DFT results

At the DFT-HSE06 level, BiMgZnInO6 (space group Pna21) shows a smallest HSE06 direct gap between the first and second conduction bands near the band edge (up to 5 eV) of 1.63 eV.